DFT results

We ran optB88-vdW on Hf2ZrSSe5 (Cm) and found that its volume of the unit cell is 456.3 Å³, its number of formula units Z is 2 and its volume per atom is 25.35 Å³.

We ran HSE06 hybrid DFT on Hf<sub>2</sub>RhZn (Fm-3m) and found that its volume of the unit cell (16 atoms) is 284.5 Å³.

When SrCo3Ga2 (P6/mmm) is calculated with HSE06 hybrid DFT (remark: doubtful), the volume of the unit cell (Z = 1) is 106.2 Å³ and the volume per atom is 17.70 Å³.

We ran r2SCAN meta-GGA on Ag<sub>6</sub>SbF<sub>12</sub> (R-3) and found that its volume of the unit cell (hexagonal axes) is 902.3 Å³, its number of formula units Z is 3 and its volume per atom is 15.83 Å³.

When W<sub>2</sub>Co (I4/mcm) is calculated with DFT (PBEsol), the volume of the unit cell (Z = 4) is 165.5 Å³.

We ran r2SCAN meta-GGA on double perovskite Cs<sub>2</sub>NaInF<sub>6</sub> and found that its volume of the unit cell is 701.6 Å³, its number of atoms in the cell is 40 and its volume per atom is 17.54 Å³.

When Ba<sub>3</sub>Ti<sub>2</sub>SnO<sub>9</sub> (Cmm2) is calculated with SevenNet-l3i5 (machine-learned potential), the volume of the unit cell is 415.3 Å³, the number of atoms in the cell is 30 and the volume per atom is 13.84 Å³.

We ran EAM (force field) on Fe3PtPdNi7 (Fmmm) and found that its volume of the unit cell is 1112 Å³ and its number of atoms in the cell is 96.

We ran AM05 on ScHfAu4 (P4/mmm) and found that its volume of the unit cell (Z = 1) is 106.7 Å³.

We ran PET-OMat-S (machine-learned potential) on LaEu2Al6Ge6 (P-31m) and found that its volume of the unit cell is 337.9 Å³, its number of atoms in the cell is 15 and its volume per atom is 22.52 Å³.

We ran r2SCAN+rVV10 on La3Cu3As4 (C2/m) and found that its volume of the unit cell (20 atoms) is 440.0 Å³.

When defect chalcopyrite HgGa2Se4 (I-4) is calculated with r2SCAN+D3, the volume of the unit cell (Z = 2) is 357.7 Å³.

When LuO<sub>2</sub> (C2/m) is calculated with r2SCAN meta-GGA, the volume of the unit cell (Z = 4) is 145.2 Å³.

We ran EAM (force field) on Cu<sub>2</sub>PtAl<sub>3</sub> (P4/mmm) (remark: doubtful: it relaxed to a cell whose proportions differ from the given one's by over 8%) and found that its volume of the unit cell (Z = 1) is 88.58 Å³.

When HfTi<sub>3</sub>Si<sub>4</sub> (Pmmm) is calculated with PET-OMAD-S (machine-learned potential), the volume of the unit cell is 119.4 Å³, the number of formula units Z is 1 and the volume per atom is 14.93 Å³.

We ran r2SCAN+D4 on BiSc<sub>3</sub>S<sub>6</sub> (C2/c) and found that its volume of the unit cell (40 atoms) is 919.6 Å³.